We ran r²SCAN on Y4PdAg2Al [R-3m] and found that its cell volume V (hexagonal axes, Z = 3) is 556.8 Å³. We ran r²SCAN on triclinic Ba$_2$B$_2$O$_5$ [P$\bar{1}$, No. 2] and found that its cell volume V (Z = 2) is 283.9 Å³ and its volume per atom is 15.77 Å³. When Ga4P3As [I-42m] is calculated with r²SCAN, the cell volume V is 333.0 Å³, the number of formula units Z is 2 and the volume per atom is 20.81 Å³. We ran r²SCAN on rhombohedral Ni$_8$YLi$_3$ [R3m, No. 160] and found that its cell volume V (hexagonal axes) is 458.6 Å³, its number of atoms in the cell is 36 and its volume per atom is 12.74 Å³. When Sc3Hf2ZrP6 [C2/m] is calculated with GGA-PBEsol, the cell volume V is 426.1 Å³, the number of formula units Z is 2 and the volume per atom is 17.75 Å³. We ran MACE-MPA-0 (machine-learned potential) on SrLaCu [Cmcm] (remark: doubtful: it relaxed to a cell whose proportions differ from the given one's by over 8%) and found that its cell volume V (12 atoms) is 412.0 Å³. We ran GGA-PBEsol on monoclinic Cu$_2$PtSc$_3$ [P2/m, No. 10] and found that its cell volume V is 100.7 Å³ and its number of formula units Z is 1. We ran PET-OMat-S (machine-learned potential) on tetragonal AlCo$_2$U$_2$ [P4/mbm, No. 127] and found that its cell volume V (Z = 2) is 169.8 Å³. When cubic InBaO$_3$ [Pm$\bar{3}$m, No. 221] is calculated with r²SCAN, the cell volume V (5 atoms) is 75.70 Å³. We ran GGA-PBE on Nb3Zn [Pmm2] and found that its cell volume V is 69.81 Å³ and its number of formula units Z is 1. We ran MACE-MPA-0 (machine-learned potential) on orthorhombic SnAlSeS [Ima2, No. 46] and found that its cell volume V (Z = 4) is 402.8 Å³. When Mn2Tl5Ge5 [Cmcm] is calculated with GGA-PBE, the cell volume V is 1185 Å³, the number of formula units Z is 4 and the volume per atom is 24.68 Å³.